DFT results

We ran r2SCAN shifted to the HSE06 gap on monoclinic PdLaCsO3 (C2/m) and found that its n (E ∥ c, λ = 589 nm) is 2.06, its index of refraction for 589 nm light polarized perpendicular to the bc-plane is 2.32 and its nb(589 nm) is 2.41.
We ran r2SCAN+rVV10 shifted to the HSE06 gap on monoclinic ZrK2Se2S (C2/c) and found that its refractive index at 589 nm for light polarized almost perpendicular to the bc plane is 2.26, its nb(589 nm) is 2.27 and its refractive index (589 nm, 3° from c) is 2.75.
When K4Nb2OS10 (Pca21) is calculated with r2SCAN+rVV10 shifted to the HSE06 gap, the refractive index na at 589 nm is 2.33, the nb(589 nm) is 2.45 and the n (E ∥ c, λ = 589 nm) is 2.45.
When orthorhombic PbRbPS4 (P212121) is calculated with r2SCAN+rVV10 shifted to the HSE06 gap, the refractive index na at 589 nm is 2.49, the nb(589 nm) is 2.43 and the n (E ∥ c, λ = 589 nm) is 2.36.